Computed values

r2SCAN run on Ti4W [P21/m] finished: Ti 3d projected DOS at the Fermi level (states/eV per Ti atom) = 1.14, W 5d projected DOS at the Fermi level (states/eV per W atom) = 0.61
r2SCAN run on Ga9Co2La [P6/mmm] finished: shear modulus of elasticity = 41.0 GPa, Young's modulus = 108 GPa, Poisson's ratio σ = 0.32, crystal density = 7.26 g/cm³, K = 96.6 GPa, universal anisotropy factor A_U = 0.64
r2SCAN+rVV10 run on InOCl/PtSe2 bilayer finished: binding energy between the layers = 10.3 meV/Å^2, separation between the two sheets = 3.41 Å, interfacial dipole = -0.0302 eV
r2SCAN run on AlRu3Mn2 [Cmmm] finished: number of 3d electrons per manganese atom in filled states = 5.5, centre of gravity of the occupied Mn 3d states with respect to the Fermi energy = -2.79 eV, number of 4d electrons per ruthenium atom in filled states = 7.5, centre of gravity of the occupied Ru 4d states with respect to the Fermi energy = -2.52 eV, number of 3p electrons per aluminum atom in filled states = 2.2, centre of gravity of the occupied Al 3p states with respect to the Fermi energy = -3.54 eV
HSE06 run on tantalum(V) nitride [Cmcm], fluorine-on-nitrogen substitution, Wyckoff position 8f (0, 0.05, 0.12) (remark: further charges may be stable) finished: charge-state transition level (2+/+) referenced to the VBM = 2.22 eV, charge-state transition level (2+/+) under the CBM = 0.01 eV, charge-state transition level (+/0) referenced to the VBM = 2.24 eV, charge-state transition level (+/0) under the CBM = 0.00 eV
HSE06 run on strontium tungstate [P21/c] finished: calculated minimum direct energy gap = 6.39 eV, calculated E_g^SOC = 6.32 eV, calculated direct band gap with SOC = 6.37 eV
DD-RSH-CAM run on C6H5O4N3 [P-1] finished: calculated minimum direct energy gap less the fundamental gap with the dielectric-dependent range-separated hybrid DD-RSH-CAM = 0.03 eV
HSE06 run on LaSiBO5 [P31], (10-10)-oriented surface, outermost layer O (out of LaSiO), subsurface O, LaSi and O, from the bulk band edges finished: conduction band minimum below the vacuum level = 1.2 eV
r2SCAN run on Ga3Pt2Rh3 [Immm] finished: elastic stiffness C44 = 21.7 GPa, elastic stiffness C55 = 88.6 GPa, elastic stiffness C66 = 104 GPa
r2SCAN+rVV10 run on TcRb2Br4Cl2 [I4/mmm] finished: E_form = -1.5 eV per atom
OFR2 run on AlTa12Si5C6 [P-62m] (remark: doubtful: it includes the strain energy of another functional's geometry) finished: E_form = -0.6 eV per atom
HSE06 run on In3O4 [Fd-3m] finished: calculated energy band gap = 0.0 eV